{"compound": "Ba3Sc2O5S", "space_group": "P4/mmm", "method": "r²SCAN", "⟨V_Bader⟩(Ba) [Å3]": 23.7, "⟨V_Bader⟩(Sc) [Å3]": 9.0, "⟨V_Bader⟩(O) [Å3]": 14.5, "⟨V_Bader⟩(S) [Å3]": 34.9}
{"compound": "Cs₂Pb(OH)₆", "space_group": "R3̄", "method": "r²SCAN", "⟨V_Bader⟩(Cs) [Å3]": 33.6, "⟨V_Bader⟩(Pb) [Å3]": 14.1, "⟨V_Bader⟩(O) [Å3]": 17.2, "⟨V_Bader⟩(H) [Å3]": 2.5}
{"compound": "Ta₂MnFe₃", "space_group": "P6₃/mmc", "method": "r²SCAN", "⟨V_Bader⟩(Ta) [Å3]": 15.3, "⟨V_Bader⟩(Mn) [Å3]": 12.2, "⟨V_Bader⟩(Fe) [Å3]": 12.7}
{"compound": "Sc3Pd2Si4", "space_group": "C2/m", "method": "r²SCAN", "⟨V_Bader⟩(Sc) [Å3]": 11.2, "⟨V_Bader⟩(Pd) [Å3]": 20.3, "⟨V_Bader⟩(Si) [Å3]": 19.2}
{"compound": "K₄SmNp₃O₁₂", "space_group": "P1̄", "method": "r2SCAN+U", "⟨V_Bader⟩(K) [Å3]": 18.5, "⟨V_Bader⟩(Sm) [Å3]": 15.5, "⟨V_Bader⟩(Np) [Å3]": 14.3, "⟨V_Bader⟩(O) [Å3]": 15.4}
{"compound": "ZrNi₉Sb₂", "space_group": "P4/mmm", "method": "r²SCAN", "⟨V_Bader⟩(Zr) [Å3]": 12.0, "⟨V_Bader⟩(Ni) [Å3]": 11.9, "⟨V_Bader⟩(Sb) [Å3]": 16.4}
{"compound": "KMg2FeAlSi3O12", "space_group": "P1", "method": "r2SCAN+U", "⟨V_Bader⟩(K) [Å3]": 20.6, "⟨V_Bader⟩(Mg) [Å3]": 4.6, "⟨V_Bader⟩(Fe) [Å3]": 7.0, "⟨V_Bader⟩(Al) [Å3]": 3.4, "⟨V_Bader⟩(Si) [Å3]": 2.8, "⟨V_Bader⟩(O) [Å3]": 16.2}
{"compound": "Sc₂Cu₃Si", "space_group": "P6₃/mmc", "method": "r²SCAN", "⟨V_Bader⟩(Sc) [Å3]": 11.2, "⟨V_Bader⟩(Cu) [Å3]": 15.8, "⟨V_Bader⟩(Si) [Å3]": 18.3}
{"compound": "Ag2SnSb", "space_group": "C2/m", "method": "r²SCAN", "⟨V_Bader⟩(Ag) [Å3]": 20.5, "⟨V_Bader⟩(Sn) [Å3]": 23.2, "⟨V_Bader⟩(Sb) [Å3]": 27.2}
{"compound": "Er₃Ru₄Si₁₂", "space_group": "Cmce", "method": "r²SCAN", "⟨V_Bader⟩(Er) [Å3]": 14.7, "⟨V_Bader⟩(Ru) [Å3]": 18.9, "⟨V_Bader⟩(Si) [Å3]": 15.0}
{"compound": "Bi₂SnO₅", "space_group": "Pnma", "method": "r²SCAN", "⟨V_Bader⟩(Bi) [Å3]": 19.6, "⟨V_Bader⟩(Sn) [Å3]": 10.2, "⟨V_Bader⟩(O) [Å3]": 14.6}
{"compound": "C₆H₁₈O₆OsP₃S₆", "space_group": "C2/c", "method": "r2SCAN+rVV10", "⟨V_Bader⟩(Os) [Å3]": 15.6, "⟨V_Bader⟩(H) [Å3]": 6.6, "⟨V_Bader⟩(C) [Å3]": 9.1, "⟨V_Bader⟩(P) [Å3]": 6.5, "⟨V_Bader⟩(O) [Å3]": 14.5, "⟨V_Bader⟩(S) [Å3]": 29.0}
{"compound": "LiNb(PO4)2", "space_group": "C2/m", "method": "r²SCAN", "⟨V_Bader⟩(Li) [Å3]": 4.0, "⟨V_Bader⟩(Nb) [Å3]": 8.8, "⟨V_Bader⟩(P) [Å3]": 2.8, "⟨V_Bader⟩(O) [Å3]": 17.4}
{"compound": "Ca₃GaN", "space_group": "Pm3̄m", "method": "r²SCAN", "⟨V_Bader⟩(Ca) [Å3]": 15.0, "⟨V_Bader⟩(Ga) [Å3]": 48.8, "⟨V_Bader⟩(N) [Å3]": 20.4}
{"compound": "RuSb", "space_group": "Pnma", "method": "r²SCAN", "⟨V_Bader⟩(Ru) [Å3]": 17.6, "⟨V_Bader⟩(Sb) [Å3]": 19.4}
{"compound": "Zr₂Zn₃Ga₃", "space_group": "Pmmm", "method": "r²SCAN", "⟨V_Bader⟩(Zr) [Å3]": 14.7, "⟨V_Bader⟩(Zn) [Å3]": 15.9, "⟨V_Bader⟩(Ga) [Å3]": 18.0}